r2SCAN meta-GGA gives In3Ga4P4As3 (R3m) (-4.5% biaxial strain in the (0001) plane) an energy difference ΔE with respect to the unstrained lattice of 51.63 meV atom⁻¹ and a mean in-plane stress σ_∥ (positive = tensile) of -8.248 GPa. HSE06 hybrid DFT gives Li2AgYBr6 (C2) a calculated bandgap energy of 4.74 eV. r2SCAN meta-GGA predicts that a (111)-oriented MoCo surface (No. 67) has an E_surf of 2.62 J/m^2. r2SCAN meta-GGA predicts that Cu2SnGeAs4 (I-4) has a Bader volume averaged over Cu sites of 15.7 Å³, a Bader volume averaged over Sn sites of 24.8 Å³, a Bader volume averaged over Ge sites of 19.6 Å³ and a Bader volume averaged over As sites of 26.1 Å³.